[HSE] weberite-type Ag2MgCrF7 in Imma: computed least direct gap = 3.96 eV
[HSE] chalcopyrite silver aluminium sulfide, Ru-on-Al substitution (RuAl), 1 in 10: lattice constant a = 5.697 Å, lattice constant c = 10.55 Å, mean distance from the doped site to its 4 nearest neighbours = 2.285 Å, change in volume per atom = 0.046 %
[r2SCAN+rVV10] NpOCl4 in I4/m: electron mass (along c) = 1.3 m_e
[r2SCAN and r2SCAN+rVV10] Ca2MgSb2 (calcium magnesium antimonide) in Cmc2_1: electronic permittivity = 9.24, ionic permittivity = 7.52, refractive index = 3.04, birefringence = 0.052, reflectance below the gap = 0.255, electronic polarisability = 25.9 Å³ per formula unit
[HSE06 with spin-orbit coupling] SnSe (tin monoselenide) in I4mm: excess of the least direct gap over the band gap by HSE06 with spin-orbit coupling = 0.00 eV, narrowing of HSE06's band gap by spin-orbit coupling = 0.19 eV
[r2SCAN+rVV10] intermetallic Y5CoBi2 in Pnma: sizes of spin moments (with spin-orbit coupling, Co) = 1.10 μB, net spin moment (with spin-orbit coupling) = 0.34 μB per formula unit
[r2SCAN+rVV10] Fm-3m InTe(100) on Pnma CuSbS2(001): shortest distance across = 2.65 Å, interface dipole = -0.39 eV
[r2SCAN+rVV10] intermetallic Mg2IrSn in P4_2/mnm: formation energy = -0.35 eV/atom
[MACE-MPA-0 (machine-learned potential)] YAlAs2 in P3m1: lowest optical phonon at the zone centre (negative if imaginary) = 45.60 cm⁻¹
[HSE] BiCdO2Cl in P21/m: formation energy = -1.22 eV/atom
[r2SCAN+rVV10] chalcopyrite MgSnSb2, at 600 K: median free path (heat carriers) = 140 nm, median speed (heat carriers) = 1.8 km/s, median lifetime (heat carriers) = 61 ps
[r²SCAN] intermetallic AgIn5 in P4/mmm: permittivity at 633 nm (ε1) = -38, permittivity at 633 nm (ε2) = 15
[r²SCAN] Y6SiAs2Se3 in C2/m: bulk modulus = 78 GPa
[r²SCAN] Ca3ScMg4 in P4/mmm: resistivity times mean free path along worst axis = 15.1 ×10⁻¹⁶ Ω m², spin polarisation of current = -5 %
[r²SCAN] IrRh3P8 (iridium rhodium phosphide) in P1: mean electron effective mass = 1.33 m_e
[r2SCAN + spin-orbit coupling] AgZn2AlSe4 (silver zinc aluminum selenide) in I-42m, holes: highest power factor over relaxation time (with a coefficient of at least 100 microvolt per K, 300 K) = 10 ×10¹⁰ W/(m K² s)
[r²SCAN] intermetallic YSc2Zn3 in P4/mmm: colour CIELAB (L*) = 75, colour CIELAB (a*) = 0.00, colour CIELAB (b*) = 3, colour CIELAB (C*) = 3
[r²SCAN] intermetallic Y4CoAl in F-43m: net magnetic moment = 0.00 μB/atom
[r2SCAN+rVV10] C10H8Br2N2Pb in C2/c: formation energy = -0.13 eV/atom
[r²SCAN] ZnMgO (Zn content 93.3%) in P6_3mc, random-alloy phase: mean nearest neighbour distances (Zn–O) = 1.97 Å, mean nearest neighbour distances (Mg–O) = 1.96 Å
[r²SCAN] intermetallic Y4CuAg2Zn in R-3m: states at the Fermi level per eV per atom of its element (Y 4d) = 0.78, states at the Fermi level per eV per atom of its element (Cu 3d) = 0.074, states at the Fermi level per eV per atom of its element (Ag 4d) = 0.060, states at the Fermi level per eV per atom of its element (Zn 3d) = 0.010
[r2SCAN+rVV10] Ba2Ca2BiAsO in I4mm: mean phonon frequency (Ba) = 83 cm-1, mean phonon frequency (Ca) = 183 cm-1, mean phonon frequency (Bi) = 76 cm-1, mean phonon frequency (As) = 116 cm-1, mean phonon frequency (O) = 288 cm-1
[r2SCAN with HSE06 band edges] La6WO12 (lanthanum tungsten oxide) in R-3, interstitial La (La_i), in the growth that favours it most (remark: further charges may be stable): formation energy with Fermi level in mid gap = 1.20 eV
[r2SCAN+rVV10 and r2SCAN] Nb3SBr7 in P3m1 (remark: signs depend on the cell's orientation): piezoelectric strain coefficient (d15) = 4.6 pC/N, piezoelectric strain coefficient (d22) = 1.7 pC/N, piezoelectric strain coefficient (d31) = -0.7 pC/N, piezoelectric strain coefficient (d33) = 6.3 pC/N
[r2SCAN+rVV10 with HSE06 band edges] AgCu2NbSe4 (silver copper niobium selenide) in P-42m, Gd-on-Ag substitution (GdAg) (remark: 4f levels left out): transition level above valence band (+1/0) = 1.32 eV, transition level below conduction band (+1/0) = 0.70 eV, transition level above valence band (0/-1) = 1.87 eV
[r2SCAN+rVV10 shifted to the HSE06 gap] CaGaNpCl6 (calcium gallium neptunium chloride) in P-31c: refractive index at 589 nm (across c) = 1.81, refractive index at 589 nm (along c) = 1.76
[r²SCAN] Na3SiO3(OH)·H2O in P2_1/c: hole mass (at 5° from the normal to the ab plane) = 21 m_e, hole mass (along b) = 22 m_e
[r²SCAN] Co4Al3Ge (cobalt aluminum germanide) in Pmmm: largest atomic moment = 0.78 μB, magnetisation = 0.00 T, size of the spin polarisation at Fermi level = 0.00 %, lead of parallel spins over the best other order = -13 meV per magnetic atom
[HSE] Ca2ZrO4 (calcium zirconium oxide) in Pbam, (100) slab, 8.5 Å film: surface ionization energy = 6.55 eV
[r2SCAN+rVV10] Ca5MnSe6 (calcium manganese selenide) in C2/m: net magnetic moment = 0.00 μB/atom
[r²SCAN] intermetallic Zr6CoBi2 in P-62m: field gradient Vzz (Co) = 8.12 ×10²¹ V/m², field gradient's asymmetry (Co) = 0.00, quadrupole coupling size (Co) = 82.5 MHz, highest NQR line (Co) = 17.7 MHz, field gradient Vzz (Bi) = 2.35 ×10²¹ V/m², field gradient's asymmetry (Bi) = 0.00
[r²SCAN] intermetallic Pd9Cu2Ag in P4/mmm: hydrostatic bulk modulus = 171 GPa